DFT results

Boltzmann transport at a constant relaxation time (r2SCAN's bands fitted to HSE06's, without spin-orbit coupling) gives NaScS₂ (No. 166) (temperature: 300, bands: hse06, doping: 18) a p-type Seebeck coefficient S at 10¹⁸ cm⁻³ and 300 K (CRTA) of 560 μV/K, a hole conductivity effective mass at p = 10¹⁸ cm⁻³ and 300 K of 0.72 m_e, a complexity factor N_v*K* at room temperature for hole doping of 10¹⁸ cm⁻³ of 3.6, a p-type PF_max (300 K, τ = 10 fs) of 13.4 μW/(cm K²), a best-axis power factor S²σ at optimal hole doping at room temperature for a relaxation time of 10 fs of 19.8 μW/(cm K²) and a thermoelectric power factor (PF) anisotropy ratio, best/worst axis, with hole doping optimised for the best axis (T = 300 K) of 35.5.